First-principles data

## C₂₂H₂₀Mn₂N₄O₁₂P₂ (space group #2)
r2SCAN+rVV10 results
total magnetic moment per formula unit: 0.00 μB

## NbOCl₂ (space group #5)
r2SCAN results
total magnetic moment per formula unit: 0.00 μB

## In₂MgTe₂Se₂ (space group #164)
HSE06+D3 results
total magnetic moment per formula unit: 0.00 μB

## PtK₃₅F₃₉ (space group #83)
r2SCAN+rVV10 results
total magnetic moment per formula unit: 0.00 μB

## Ni₁₂Fe₃Mn (space group #123)
PBEsol results
remark: another spin order may be lower
total magnetic moment per formula unit: 19.26 μB

## VSbO₅ (space group #15)
r2SCAN+U+rVV10 results
total magnetic moment per formula unit: 0.00 μB

## TiAlBr5Cl (space group P1)
PBEsol results
remark: another spin order may be lower
total magnetic moment per formula unit: 1.00 μB

## Co₂ReSi (space group #225)
PBEsol+SOC results
remark: another spin order may be lower
total magnetic moment per formula unit: 2.63 μB

## RuNiLa (space group #74)
r2SCAN results
total magnetic moment per formula unit: 0.15 μB

## Zr₃NiN₃ (space group #123)
r2SCAN results
total magnetic moment per formula unit: 0.00 μB

## GaCu₃Li₆ (space group #187)
PBE results
total magnetic moment per formula unit: 0.00 μB

## cubic CaVO3 (space group Pm-3m)
revPBE results
remark: doubtful
total magnetic moment per formula unit: 0.30 μB

## TiHfTe (space group #129)
r2SCAN+D4 results
remark: the magnetic order is undecided
total magnetic moment per formula unit: 0.00 μB

## Zn₃Fe₉P₈O₃₂ (space group #2)
r2SCAN+U results
total magnetic moment per formula unit: 4.00 μB

## SrBaGe (space group #62)
r2SCAN results
total magnetic moment per formula unit: 0.00 μB

## Li3CoO (space group R-3m)
r2SCAN results
remark: another spin order may be lower
total magnetic moment per formula unit: 2.00 μB

## AlBa₂SbO₆ (space group #225)
r2SCAN results
total magnetic moment per formula unit: 0.00 μB

## WFeCl₆ (space group #146)
r2SCAN+U+rVV10 results
total magnetic moment per formula unit: 0.00 μB

## Nb₂Zr₃Si₃O (space group #193)
r2SCAN results
total magnetic moment per formula unit: 0.00 μB

## Ta₃ScO₆ (space group #148)
r2SCAN results
total magnetic moment per formula unit: 0.00 μB

## VMo₂Se₆ (space group #12)
r2SCAN+rVV10 results
remark: another spin order may be lower
total magnetic moment per formula unit: 0.77 μB

## HfZrMn3Ge4 (space group Fmm2)
PBEsol results
remark: another spin order may be lower
total magnetic moment per formula unit: 4.92 μB

## TlCsF₄ (space group #14)
r2SCAN+rVV10 results
total magnetic moment per formula unit: 0.00 μB

## CaP₅ (space group #2)
r2SCAN results
total magnetic moment per formula unit: 0.00 μB